Ga1 Pb1 Pt10 (space group Pmmm) by PET-MAD-S 1.6 (machine-learned potential) → conventional cell volume (12 atoms) 190.6 Å³
Bi1 Ca1 O6 Sb1 (space group P312) by DFT (r2SCAN) → volume of the conventional unit cell (Z = 1) 126.5 Å³
LaMo2Si2C (space group P4/mmm) by vdW-DF-cx → volume of the conventional unit cell 96.71 Å³, number of atoms in the cell 6, volume per atom 16.12 Å³
Ag1 F8 La1 Mg2 (space group I4/mmm) by DFT (r2SCAN) → unit cell volume (Z = 2) 304.2 Å³
Al2 Ga1 N3 (space group Cmc21) by DFT (r2SCAN) → cell volume V 257.3 Å³, number of atoms in the cell 24
Al5 As4 In1 P2 (space group P3m1) by DFT (r2SCAN) → unit cell volume 275.3 Å³, number of formula units Z 1
Ba3Ag2Ge2Te (space group R-3m) by DFT (r2SCAN) → volume of the unit cell (hexagonal axes, Z = 3) 774.0 Å³, volume per atom 32.25 Å³
N1 Nb1 Ta1 (space group P31m) by MACE-MPA-0 (machine-learned potential) → conventional cell volume 123.1 Å³, number of atoms in the cell 9
Al2 Co1 Cu1 (space group I4/mmm) by EAM (force field) → cell volume V 213.8 Å³, number of atoms in the cell 16, volume per atom 13.36 Å³
Al2PSb (space group P-4m2) by PET-OMat-S (machine-learned potential) → cell volume 100.8 Å³, number of formula units Z 1
baddeleyite (ZrO2) by DFT (r2SCAN) → unit-cell volume 141.7 Å³, number of formula units Z 4
In3 Se1 (space group R-3m) by DFT-PBEsol → unit cell volume (hexagonal axes) 310.9 Å³, number of formula units Z 3